LDA predicts that monoclinic MnFe2Ni3 (C2/m, no. 12) has a net spin moment of 1.65 μ_B/atom. HSE06 predicts that Mn6Zn7 (R-3m) (remark: not the ground state) has a net spin moment of 1.95 μ_B/atom. r2SCAN+U predicts that orthorhombic KSr2PuO5 (Immm, no. 71) has a net spin moment of 0.00 μ_B/atom. r2SCAN gives ErAsTe (Pnma) (remark: 4f moments left out) a net spin moment of 0.00 μ_B/atom.